Simulation summary

Compound & Symmetry & System & Theory & Remark & Result \\
\hline
Ag2ZnSiTe4 & I-42m & - & r2SCAN+SOC & The undoped crystal's own electrons and holes change the coefficient by 10 μV/K or more up to 10¹⁸ per cm³ at 600 K and up to 10¹⁹ at 900 K, and the second set's often at heavier doping and lower temperature too. Those values, of which some even have their sign reversed, hang on the gap, and on giving electrons and holes the same relaxation time. r2SCAN usually makes a gap too narrow. HSE06 gives these bands a gap of 0.75 eV & thermoelectric power of the undoped crystal at 300 K with density-of-states scattering -504 uV/K; thermoelectric power of the undoped crystal at 600 K with density-of-states scattering -271 uV/K; thermoelectric power of the undoped crystal at 900 K with density-of-states scattering -185 uV/K \\
Ca12PtZn6 & Im-3 & - & r2SCAN & - & density of states at the Fermi level 0.85 per eV per atom \\
CaPd3Al2 & P6/mmm & - & r2SCAN & - & width of the hyperbolic frequency range 0.00 eV; average interband ε₂ between 800 and 2500 nm 36 \\
orthorhombic PtSi & - & - & r2SCAN & - & N_5d(EF) of Pt in states/(eV·Pt atom) 0.18; N_3p(EF) of Si in states/(eV·Si atom) 0.16 \\
Y4ScIn2 & R-3m & - & r2SCAN & - & 5p orbital population per In atom (occupied states) 2.7; occupied In 5p band centre relative to EF -1.78 eV \\
GeP2S6 (2L) & - & - & r2SCAN+rVV10 & - & interfacial normal stiffness 56.4 GPa/nm; in-plane interlayer spring constant per unit area (k∥) 12.5 GPa/nm; van der Waals gap (nucleus to nucleus) 3.21 angstrom \\
SrCu4BiP2 & P4/mmm & - & r2SCAN & - & average partial charge on strontium by Bader partitioning 1.45 e; average partial charge on copper by Bader partitioning 0.12 e; average partial charge on bismuth by Bader partitioning -0.03 e; average partial charge on phosphorus by Bader partitioning -0.95 e \\
Ag2CdSnSe3S & Cm & - & r2SCAN & - & rigidity modulus 13 GPa; Young's modulus 37 GPa \\
TlAtBr2 & R-3m & - & r2SCAN+rVV10 & - & heat of formation -0.5 eV per atom \\
Ba2PtPdGa6 & R-3m & (11-20) surface plane, 9.8 Å thin film & WC & doubtful: it includes the strain energy of another functional's geometry & surface energy per unit area 0.9 J/m2 \\
antiperovskite Co4N & - & - & r2SCAN+SOC & - & spin part of the magnetisation 1.56 T \\
Y8MgAg2 & C2/m & - & r2SCAN & - & density of states at the Fermi level 0.70 per eV per atom \\
amorphous In83Zn17 oxide & - & - & r2SCAN & a learned potential made the glass & DC dielectric constant 15.235 \\
ScNi8In3 & P3m1 & - & r2SCAN & - & average partial charge on scandium by Bader partitioning 1.56 e; average partial charge on nickel by Bader partitioning -0.37 e; average partial charge on indium by Bader partitioning 0.45 e \\
MgMnTeO6 & P-31c & - & r2SCAN+U & - & centroid of the Mg-projected phonon DOS 259 1/cm; centroid of the Mn-projected phonon DOS 359 1/cm; centroid of the Te-projected phonon DOS 255 1/cm; centroid of the O-projected phonon DOS 493 1/cm \\
ordered Cd0.2Zn0.8O & P3m1 & (11-20) surface plane & r2SCAN & - & VBM depth below vacuum 5.8 eV \\